Computed values

Compound & Symmetry & Functional & Result \\
\hline
Al2YN3 & P-3m1 & r²SCAN+rVV10 & volume of the conventional unit cell (Z = 1) 61.72 Å³; volume per atom 10.29 Å³ \\
TlNaO2 & R3m & PET-OMAD-S (machine-learned potential) & cell volume V (hexagonal axes, Z = 3) 167.2 Å³; volume per atom 13.93 Å³ \\
Al2NiCo2Ru & P3m1 & PBEsol & volume of the unit cell 69.96 Å³; number of formula units Z 1 \\
Sn2VTa & I4mm & HISS & volume of the unit cell (8 atoms) 163.4 Å³ \\
Ti3NbC2 & Pm & HSE06 & unit-cell volume (Z = 1) 79.45 Å³ \\
Al5Ni4Pt & P4/mmm & LDA & unit cell volume 119.6 Å³; number of formula units Z 1; volume per atom 11.96 Å³ \\
Co3Fe4Mn & Pmm2 & MEAM (force field) & cell volume (8 atoms) 93.01 Å³ \\
NbScCa2O6 & P4/mmm & PBEsol & volume of the unit cell 127.4 Å³; number of atoms in the cell 10 \\
SnGe2O6 & Ima2 & HISS & unit cell volume 514.8 Å³; number of atoms in the cell 36 \\
InSi & P-3m1 & r2SCAN & unit cell volume (Z = 40) 1907 Å³ \\
LaYF6 & Pmn21 & r2SCAN & cell volume 210.4 Å³; number of atoms in the cell 16 \\
Ag2SrGeS2Se2 & P1 & MACE-MPA-0 (machine-learned potential) & cell volume V 390.9 Å³; number of atoms in the cell 16 \\
ZnAg2Ca3 & Cmmm & WC & cell volume V (Z = 2) 286.6 Å³ \\
β-gallium selenide & - & vdW-DF-cx & conventional cell volume (8 atoms) 195.1 Å³ \\
MgBa2O2I2 & I4/mmm & SevenNet-0 (machine-learned potential) & unit-cell volume (14 atoms) 396.0 Å³; volume per atom 28.29 Å³ \\
MnGa15As15Se & R3m & r2SCAN & unit cell volume (hexagonal axes, Z = 3) 2200 Å³; volume per atom 22.92 Å³ \\
SnPb2Ni3 & P-3m1 & r2SCAN & cell volume V (Z = 2) 240.0 Å³ \\
zinc-blende magnesium selenide & - & PET-OMAD-S (machine-learned potential) & unit-cell volume 209.2 Å³; number of atoms in the cell 8; volume per atom 26.15 Å³ \\
MoTi3N4 & Pm-3m & r2SCAN & volume of the unit cell 77.04 Å³; number of formula units Z 1 \\
MoWN2 & P-3m1 & PET-OMAD-S (machine-learned potential) & unit-cell volume 118.6 Å³; number of atoms in the cell 12 \\
SbS2F7 & P1 & r²SCAN+D4 & unit cell volume 170.6 Å³; number of atoms in the cell 10 \\
lithium bismuthate & Pnna & r2SCAN & cell volume V (20 atoms) 244.0 Å³ \\
Co7Ir & P-6m2 & PET-OMat-S (machine-learned potential) & unit-cell volume 92.08 Å³; number of formula units Z 1; volume per atom 11.51 Å³ \\
Zr4Sc & I4/m & PBEsol & unit cell volume 222.8 Å³; number of atoms in the cell 10; volume per atom 22.28 Å³ \\